DFT results

| crystal | symmetry | theory | remark | result |
|---|---|---|---|---|
| single-layer HfS₂ supported on Ti (11-20) | - | r2SCAN+rVV10 with HSE06 band edges | the sheet didn't stay whole; this method failed a lab check: a barrier's change between two contacts, against spectra | n-type Schottky barrier height 0.645 eV; p-type Schottky barrier height 1.408 eV |
| NaIrCl₆ | C2/c | r2SCAN+rVV10 | - | formation energy relative to the convex hull 21 meV per atom; cohesive energy 3.04 eV/atom; density 3.82 g/cm³; ΔEf with SOC -0.986 eV/atom; binding energy per atom relative to free atoms (SOC included) 2.94 eV/atom |